Calculated properties

Tl2Te3O7 (No. 2) was studied in r2SCAN with the gap of HSE06, with independent particles, where its imaginary refractive index k of the film at 532 nm equals 0.00 and its thin-film refractive index (n) at λ = 532 nm equals 2.28.